1. SrMnRuAs2 [I-4m2]: HSE computed bandgap 0.00 eV
2. Ru63Pt [Fmm2]: r²SCAN computed bandgap 0.00 eV
3. CsNdF4 [P4/mmm]: r²SCAN (remark: 4f levels left out) computed bandgap 6.48 eV
4. Co3GeTe4 [I-42m], no spin: optPBE-vdW computed bandgap 0.00 eV
5. SrCoSeO6(11-20) surface [P312], 9.7 Å film: HISS computed bandgap 3.50 eV
6. PtO2(O2) [C2/m]: HSE computed bandgap 3.42 eV
7. Tl2CaTe2 [P-3m1]: HSE computed bandgap 0.74 eV
8. Fr2NaPuCl6 [Fm-3m]: r²SCAN+rVV10 computed bandgap 1.15 eV
9. MgAu2Ge [P21/m]: HSE computed bandgap 0.00 eV
10. C10H16N10S2Zn [C2/c]: HSE computed bandgap 5.67 eV
11. Sr3Ru2Se7 [I4/mmm]: TPSS computed bandgap 0.00 eV
12. ReAl12 [Im-3], (001) surface, 7.5 Å film: LDA computed bandgap 0.00 eV
13. CuAlMo2O8 [C2/c]: HSE computed bandgap 1.32 eV
14. ZnMn2O8 [P-3]: HSE computed bandgap 2.81 eV
15. monoclinic NiP2, on the r2SCAN structure: B3LYP computed bandgap 1.58 eV [experiment: optical gap 0.73 eV (300 K, direct)]
16. NbMoS4 [P-3m1], on the lattice of NbMoSe4: rev-vdW-DF2 computed bandgap 0.00 eV
17. Mn2Ag2AsS6(110) surface [C2/m], 10.1 Å film: HSE (remark: not the ground state) computed bandgap 0.00 eV
18. ZnAl2SnO6 [R3], R3 order with 23% unlike pairs: GGA-PBEsol computed bandgap 2.33 eV
19. C3H9N9O2 [P21]: r²SCAN+rVV10 computed bandgap 3.53 eV
20. Pb4CdS5(100) surface [Immm], 8.2 Å film: HSE (remark: doubtful: the cells may differ in a second way, such as a distortion that only some of them made, so their differences needn't come from the stated change) computed bandgap 2.05 eV
21. Y6TeO12 [R-3]: G0W0 with spin-orbit coupling computed bandgap 5.56 eV
22. Rb3CoRh2Se6 [C2/m]: r²SCAN computed bandgap 1.04 eV
23. LaY3Mo4O14 [P-1]: HSE computed bandgap 0.84 eV
24. zinc blende ZnS [F-43m], +0.8% biaxial strain in the (110) plane: QSGW computed bandgap 4.06 eV [experiment: unstrained ZnS (sphalerite, F-43m): band gap 3.54 eV (298 K)]
25. Hf2TiZr6Ag3 [Cmmm], +1.5% biaxial strain in the (001) plane: HSE computed bandgap 0.00 eV
26. Li3La3Pd2PtSi3 [Imm2], on the lattice of Li3Sc3Pd2PtSi3: revTPSS computed bandgap 0.32 eV
27. SnO2 [C2/m]: evGW0@r²SCAN computed bandgap 3.39 eV [experiment: SnO2 (rutile, P42/mnm): band gap 3.7 eV]
28. Rb2PO3 [C2/m]: HSE computed bandgap 5.53 eV
29. CuO [Cccm]: r²SCAN computed bandgap 0.29 eV
30. GeO2 [I4/m]: SOGGA computed bandgap 2.96 eV [experiment: GeO2 (rutile, P42/mnm): band gap 4.68 eV]
31. ScHfIr2 [I4/mmm]: HSE computed bandgap 0.00 eV
32. NaFeTc2O8 [C2/m]: r²SCAN+U computed bandgap 0.00 eV